According to vdW-DF-cx, orthorhombic intermetallic Ta₂RuCo₃Ni₂ (Cmmm) (remark: another spin order may be lower) has a total magnetic moment per formula unit of 1.99 μB.